| Compound | Symmetry | System | experimental value | Theory | Remark | Formation energy [eV per atom] |
|---|---|---|---|---|---|---|
| Ag2CuPS4 | Pmn21 | - | - | r²SCAN | - | -0.28 |
| orthorhombic Sr2Ni5Zn5 | #47 | - | - | r²SCAN | - | -0.20 |
| tetragonal Ca2Ni7AlP3 | #119 | - | - | r²SCAN | - | -0.75 |
| monoclinic Al5NAs2PSb | #8 | - | - | HSE | - | -0.54 |
| trigonal MgZnTeSe | #156 | - | - | HSE | - | -1.01 |
| α-SrSiO3 | C2/c | - | formation enthalpy -1633.9 kJ/mol (298 K) | MACE-MPA-0 (a learned potential that was trained on PBE), at its own relaxed structure and not DFT's | - | -2.98 |
| hexagonal AlZr4N3 | #194 | spin-unpolarized | - | r²SCAN | - | -1.59 |
| tetragonal Mn2IrSi | #119 | - | - | r²SCAN | - | -0.47 |
| tetragonal KSrHfTaN4 | #129 | - | - | r²SCAN | - | -1.32 |
| tetragonal Cr5FeIr2N2 | #139 | - | - | r²SCAN | doubtful | -0.21 |
| hexagonal ScTiB4 | #191 | periodic 1/1 multilayer | - | AM05 | - | -1.00 |
| cubic PdRh2S4 | #227 | - | - | r²SCAN | - | -0.53 |
| hexagonal Hf7B2 | #187 | spin-unpolarized | - | r²SCAN | - | -0.34 |
| tetragonal Ba2AsCl | #141 | - | - | HSEsol | - | -1.90 |
| rhombohedral Sc2CrCo3 | #166 | - | - | r²SCAN | - | -0.11 |
| tetragonal CuCd2F6 | #136 | - | - | r2SCAN+U | - | -2.25 |